DFT results

r2SCAN+rVV10 gives PdCrTe4 (P2/m) an elastic constant (C11) of 48.3 GPa, an elastic constant (C12) of 28.5 GPa, an elastic constant (C13) of 36.6 GPa, an elastic constant (C22) of 95.8 GPa, an elastic constant (C23) of 38.3 GPa and an elastic constant (C33) of 93.1 GPa. r2SCAN meta-GGA gives ScNiZn₃ (No. 221) an elastic constant (C11) of 154 GPa, an elastic constant (C12) of 86.4 GPa and an elastic constant (C44) of 78.3 GPa. r2SCAN+rVV10 predicts that Nd₂Te₅ (No. 63) has an elastic constant (C11) of 99.6 GPa, an elastic constant (C12) of 17.2 GPa, an elastic constant (C13) of 61.0 GPa, an elastic constant (C22) of 69.6 GPa, an elastic constant (C23) of 17.8 GPa and an elastic constant (C33) of 98.7 GPa. r2SCAN meta-GGA predicts that LaMgInSn (No. 47) has an elastic constant (C11) of 107 GPa, an elastic constant (C12) of 41.5 GPa, an elastic constant (C13) of 32.6 GPa, an elastic constant (C22) of 89.9 GPa, an elastic constant (C23) of 26.3 GPa and an elastic constant (C33) of 81.3 GPa. r2SCAN+U gives Sr₂YNi₂GaO₇ (No. 46) an elastic constant (C11) of 210 GPa, an elastic constant (C12) of 67.9 GPa, an elastic constant (C13) of 59.7 GPa, an elastic constant (C22) of 216 GPa, an elastic constant (C23) of 59.8 GPa and an elastic constant (C33) of 246 GPa. r2SCAN meta-GGA gives YCoSn₃ (No. 107) an elastic constant (C11) of 130 GPa, an elastic constant (C12) of 49.9 GPa, an elastic constant (C13) of 52.3 GPa, an elastic constant (C33) of 120 GPa, an elastic constant (C44) of 4.8 GPa and an elastic constant (C66) of 33.3 GPa. r2SCAN meta-GGA predicts that Cu2S (P43212) has an elastic constant (C11) of 151 GPa, an elastic constant (C12) of 90.3 GPa, an elastic constant (C13) of 82.9 GPa, an elastic constant (C33) of 121 GPa, an elastic constant (C44) of 41.8 GPa and an elastic constant (C66) of 25.9 GPa. r2SCAN+rVV10 predicts that Fe2TaS3 (P21/m) has an elastic constant (C46) of 30.2 GPa.